Calculated properties

DFT-r2SCAN gives the 121Sb nuclear gamma resonance (NGR) spectrum of O6SbSr3 in R-3 a mean IS (vs. InSb) of 8.18 mm/s.
r2SCAN+rVV10 predicts that PbSb2Te4 in R-3m has an electron mass m* in the basal (ab) plane of 0.15 m₀ and an electron effective mass along c of 0.54 m₀.
r2SCAN + spin-orbit coupling predicts that C5H4N2O5Pb in P2_1/c has a band gap E_g including spin-orbit coupling (r2SCAN) of 3.02 eV.
r2SCAN+rVV10 with HSE06 band edges predicts that Te on I's site in Rb3Tl2I5 in C2/m (site 2c at 0 0 0.5) has a (−/0) thermodynamic transition level above the valence band edge of 1.57 eV and a (−/0) thermodynamic transition level below the conduction band edge of 2.23 eV.
r2SCAN+rVV10 gives Cl2H2I2U in C2/m a depth of the other spin channel's band edge below the valence band maximum of 1.16 eV and an opposite-spin CBM relative to the overall CBM of 0.73 eV.
DFT-HSE06 predicts that Al2GeO5 in Cmcm has an a-axis lattice thermal conductivity at room temperature (BTE, HSE06) of 10.06 W m⁻¹ K⁻¹, a κ_ph,b (300 K, HSE06 BTE) of 10.23 W m⁻¹ K⁻¹, a c-axis lattice thermal conductivity at room temperature from the Boltzmann transport equation with HSE06 of 9.73 W m⁻¹ K⁻¹, a phonon mean free path at 50% cumulative lattice thermal conductivity at room temperature (BTE, HSE06) of 62.2 nm, an isotopically pure mean κ_L at room temperature (HSE06, BTE) of 10.06 W m⁻¹ K⁻¹ and a Γ_4ph/Γ_total of heat-carrying modes (300 K, BTE, HSE06) of 8.9 %.
DFT-r2SCAN gives As3Sc4 in I-43d (remark: metallic, and in good metals electrons carry most of the heat) a ratio of bulk modulus to shear modulus of 1.89, a longitudinal speed of sound of 5.63 km/s, a transverse sound velocity of 3.13 km/s, a Debye velocity of 3.49 km/s, a θ_D of 386 K and a theoretical minimum κ_L of 0.91 W m⁻¹ K⁻¹.
DFT-r2SCAN gives Sr2Na2NiO2Se2 in I4/mmm a DOS within ~0.2 eV of E_F of 0.207 states/eV per atom, a spin polarization near the Fermi level of -77.94 % and a highest spin magnetic moment among all atomic sites of 1.572 μ_B.
DFT-r2SCAN gives Cu3ZnO4 in Cm a maximum magnetic moment on an individual atom of 0.62 μ_B, a μ_0M of 0.03 T and a ferromagnetic stabilization energy relative to the lowest competing magnetic order of -48 meV per magnetic atom.
DFT-r2SCAN gives tetragonal RhTi a Raman efficiency (strongest line) of 0 ×10⁻⁹ per cm per sr and a spectrally integrated Raman efficiency (all bands) of 0 ×10⁻⁹ per cm per sr.
DFT-r2SCAN gives the point defect Si_Ni in rhombohedral LaNiO3 (1 in every 8 substituted) a DOS within ~0.4 eV of E_F of 0.077 states/eV per atom, a total spin magnetic moment of the cell of 8 μ_B and a highest spin magnetic moment among all atomic sites of 1.454 μ_B.
DFT-HSE06 predicts that MgBH5 in C2/c has a calculated energy band gap of 5.59 eV.
DFT-r2SCAN predicts that Cu8Ni2Zn in C2/m has a small-sphere absorption in water over the 400–700 nm range of 20 μm²/μm³ and a small-sphere absorption in water over the 700–1350 nm range of 4.6 μm²/μm³.
r2SCAN+rVV10 shifted to the HSE06 gap gives Li2Rb2S4U in C2/m a photon energy at which the direct absorption coefficient reaches 1 μm⁻¹ of 2.89 eV, a calculated absorption onset relative to the band gap of 0.02 eV, a photon energy at which the direct absorption coefficient reaches 10 μm⁻¹ of 3.73 eV, a direct-transition absorption coefficient α(589 nm) of 0.00 per μm and a photovoltaic efficiency limit of a 0.5 μm film from direct optical transitions of 4.6 %.
r2SCAN shifted to the HSE06 gap gives CrFe2K2Se4 in C2/m a calculated absorption onset relative to the band gap of 0.00 eV, a direct-transition absorption coefficient α(589 nm) of 18 per μm and a photovoltaic efficiency limit of a 0.5 μm film from direct optical transitions of 31.7 %.
DFT-r2SCAN predicts that Mg3Sc2Zr in P4/mmm has a 11 component of the elastic stiffness tensor in Voigt notation of 77.6 GPa, a 12 component of the elastic stiffness tensor in Voigt notation of 45.1 GPa, a 13 component of the elastic stiffness tensor in Voigt notation of 52.6 GPa, a 33 component of the elastic stiffness tensor in Voigt notation of 71.0 GPa, a 44 component of the elastic stiffness tensor in Voigt notation of 69.5 GPa and a 66 component of the elastic stiffness tensor in Voigt notation of 55.8 GPa.